DFT results

| compound | space group | functional | electrons outside the atoms per formula unit |
|---|---|---|---|
| Sc8CO3N3 | R-3m, #166 | DFT-r2SCAN | 0.62 |
| Y4CoAg | F-43m | DFT-r2SCAN | 0.35 |
| YMg3Ga2 | Immm, #71 | DFT-r2SCAN | 0.06 |
| La3Pt6Ga2 | Im-3m, #229 | DFT-r2SCAN | 0.07 |
| Y3InO | P1, #1 | r²SCAN+rVV10 | 0.16 |
| BaSr3Ca2 | Cmcm | DFT-r2SCAN | 0.23 |
| Zr3SiC | Cmcm | DFT-r2SCAN | 0.02 |
| La3Sc2Sn3 | P63/mcm, #193 | DFT-r2SCAN | 0.09 |
| Y12Ni6Ag | Im-3, #204 | DFT-r2SCAN | 1.32 |